{"formula": "Hg2NiTeO6", "sg": "R-3", "xc": "Boltzmann equation in r²SCAN+U", "remark": "without scattering by spins", "lattice thermal conductivity anisotropy κ_max/κ_min at 300 K (r2SCAN+U, BTE)": 1.09, "minimum over directions of the lattice thermal conductivity κ_l at 300 K from Boltzmann transport using r2SCAN with a Hubbard U correction [W m-1 K-1]": 2.94, "average lattice thermal conductivity at 300 K (r2SCAN+U) [W m-1 K-1]": 3.13}